| Formula | Method | Remark | Result |
|---|---|---|---|
| Pm-3m LaMg(111) grown on Pm-3m Pd3Sn(111) | r²SCAN+rVV10 | - | ideal work of separation 2.70 J/m2; shortest nearest-neighbor distance across the interface 2.65 angstrom; contact potential difference Φ(LaMg) − Φ(Pd3Sn) -1.36 eV |
| P63/mmc NiSb(10-10) on P-3m1 CaZn2P2(10-11) | r²SCAN+rVV10 | this method failed a lab check: work of separation | ideal work of separation 0.54 J/m2 |
| Ga(010) on top of Ta2O5(111) (B-type pentoxide type) | r²SCAN+rVV10 | this method failed a lab check: a work of adhesion's change between two substrates | ideal work of separation 0.780 J/m2; work of adhesion (capped at twice the metal surface energy) 0.777 J/m2; wetting angle 114 deg |
| R32 Ni3Se2(10-11) on Im-3m W(110), fit 2 | r²SCAN+rVV10 | - | ideal work of separation 2.87 J/m2; shortest nearest-neighbor distance across the interface 2.45 angstrom; contact potential difference Φ(Ni3Se2) − Φ(W) -0.341 eV |
| Fd-3m PrMg2(110) on Fm-3m Cu(111), fit 2 | r²SCAN+rVV10 | - | ideal work of separation 2.42 J/m2; shortest nearest-neighbor distance across the interface 2.58 angstrom; contact potential difference Φ(PrMg2) − Φ(Cu) -1.75 eV |
| P4/mbm Nb3B2(111) on Fm-3m YB12(111) | r²SCAN+rVV10 | - | ideal work of separation 5.55 J/m2; shortest nearest-neighbor distance across the interface 1.70 angstrom |
| Pt3Sn(111) on top of Ta-terminated TaN(10−11) (tungsten carbide structure) | r²SCAN+rVV10 | this method failed its lab check | ideal work of separation 4.52 J/m2; work of adhesion (capped at twice the metal surface energy) 3.42 J/m2; wetting angle 0 deg |
| Pn-3m SiC2N4(110) grown on F-43m ZnSe(110) | r²SCAN+rVV10 | - | ideal work of separation 0.787 J/m2; shortest nearest-neighbor distance across the interface 2.00 angstrom; dipole-induced potential shift at the interface 0.280 eV |
| Pnma ScAlO3(001) grown on Pm-3m K3AuO(110) | r²SCAN+rVV10 | - | ideal work of separation 1.04 J/m2; shortest nearest-neighbor distance across the interface 1.98 angstrom; dipole-induced potential shift at the interface 4.46 eV |
| P4/mmm MnPt(101) grown on P63/m Ca5P3O12F(0001) | r²SCAN+rVV10 | this method failed a lab check: work of separation | ideal work of separation 0.74 J/m2 |
| F-43m ZnSe(110) grown on Pnma NdGaO3(001) | r²SCAN+rVV10 | - | ideal work of separation 1.30 J/m2; shortest nearest-neighbor distance across the interface 2.00 angstrom; dipole-induced potential shift at the interface 0.861 eV |
| Pm-3m MgAg(100) grown on I4/m Ti4O5(001) | r²SCAN+rVV10 | - | ideal work of separation 1.21 J/m2; shortest nearest-neighbor distance across the interface 2.56 angstrom; contact potential difference Φ(MgAg) − Φ(Ti4O5) 2.17 eV |
| Fm-3m CaO(100) grown on Fm-3m LiBr(100) | r²SCAN+rVV10 | - | ideal work of separation 0.412 J/m2; shortest nearest-neighbor distance across the interface 1.87 angstrom; dipole-induced potential shift at the interface -0.654 eV |
| C2/m As2Te3(001) grown on P-3m1 Ag2BaS2(0001) | r²SCAN+rVV10 | - | ideal work of separation 0.534 J/m2; shortest nearest-neighbor distance across the interface 2.65 angstrom; dipole-induced potential shift at the interface -0.223 eV |
| R-3m Bi2Te2Se(0001) grown on P21/m HfSe3(001) | r²SCAN+rVV10 | - | ideal work of separation 0.29 J/m2; shortest nearest-neighbor distance across the interface 3.81 angstrom; dipole-induced potential shift at the interface 0.06 eV |
| Fm-3m CaSe(100) grown on R-3m RbHoSe2(10-11), lattice match 2 | r²SCAN+rVV10 | - | ideal work of separation 0.312 J/m2; shortest nearest-neighbor distance across the interface 3.04 angstrom; dipole-induced potential shift at the interface 1.05 eV |
| Cmce CoGe2(110) grown on F-43m CdS(100) | r²SCAN+rVV10 | this method failed a lab check: work of separation | ideal work of separation 1.50 J/m2 |
| Pna21 ZnSiN2(010) grown on R-3 SbI3(10-11) | r²SCAN+rVV10 | - | ideal work of separation 0.462 J/m2; shortest nearest-neighbor distance across the interface 2.17 angstrom; dipole-induced potential shift at the interface 0.550 eV |
| P-62m Pd2Si(11-21) on P4/mmm CoPt(101) | r²SCAN+rVV10 | - | ideal work of separation 3.33 J/m2; shortest nearest-neighbor distance across the interface 2.35 angstrom; contact potential difference Φ(Pd2Si) − Φ(CoPt) -0.0468 eV |
| P21/c La2SiO5(10-1) grown on Fm-3m KF(100) | r²SCAN+rVV10 | - | ideal work of separation 0.443 J/m2; shortest nearest-neighbor distance across the interface 2.43 angstrom; dipole-induced potential shift at the interface 2.21 eV |
| P63mc AlN(10-10) on Pnma CaSc2O4(101) | r²SCAN+rVV10 | - | ideal work of separation 2.00 J/m2; shortest nearest-neighbor distance across the interface 1.82 angstrom; dipole-induced potential shift at the interface 1.34 eV |
| P21/m Ir4Si5(001) grown on I-42m Cu2CdSiTe4(001) | r²SCAN+rVV10 | this method failed a lab check: work of separation | ideal work of separation 1.13 J/m2 |
| Fm-3m KI(100) grown on P-3m1 CaZn2As2(0001) | r²SCAN+rVV10 | - | ideal work of separation 0.321 J/m2; shortest nearest-neighbor distance across the interface 2.90 angstrom; dipole-induced potential shift at the interface -0.987 eV |
| Fm-3m ErSb(100) grown on F-43m NdPdBi(100) | r²SCAN+rVV10 | this method failed a lab check: work of separation | ideal work of separation 1.29 J/m2 |
| R-3m Y2C(0001) grown on P63/mmc Mg(0001) | r²SCAN+rVV10 | - | ideal work of separation 1.70 J/m2; shortest nearest-neighbor distance across the interface 3.22 angstrom; contact potential difference Φ(Y2C) − Φ(Mg) 0.108 eV |
| P63/m PrBr3(11-20) grown on I-4 BAsO4(100) | r²SCAN+rVV10 | - | ideal work of separation 0.21 J/m2; shortest nearest-neighbor distance across the interface 2.84 angstrom; dipole-induced potential shift at the interface 0.17 eV |
| R-3 BaSnF6(01-12) on P63/mmc BaAgP(10-12) | r²SCAN+rVV10 | - | ideal work of separation 1.08 J/m2; shortest nearest-neighbor distance across the interface 2.45 angstrom; dipole-induced potential shift at the interface 0.69 eV |
| P-3m1 PtS2(0001) grown on F-43m InP(100) | r²SCAN+rVV10 | - | ideal work of separation 0.344 J/m2; shortest nearest-neighbor distance across the interface 2.82 angstrom; dipole-induced potential shift at the interface 0.0707 eV |
| P-3m1 PtSe2(0001) grown on Fm-3m PbTe(100) | r²SCAN+rVV10 | this method failed a lab check: work of separation | ideal work of separation 0.415 J/m2 |
| Fm-3m Cu(111) grown on Pnma SnSe(100) | r²SCAN+rVV10 | this method failed a lab check: work of separation | ideal work of separation 1.13 J/m2 |
| Im-3m Na(110) grown on Pm-3m Sc3InN(110) | r²SCAN+rVV10 | - | ideal work of separation 0.953 J/m2; shortest nearest-neighbor distance across the interface 2.63 angstrom; contact potential difference Φ(Na) − Φ(Sc3InN) 0.0190 eV |
| I4/mmm TiAl3(112) grown on P6/mmm TaB2(0001) | r²SCAN+rVV10 | - | ideal work of separation 4.26 J/m2; shortest nearest-neighbor distance across the interface 2.61 angstrom; contact potential difference Φ(TiAl3) − Φ(TaB2) -0.701 eV |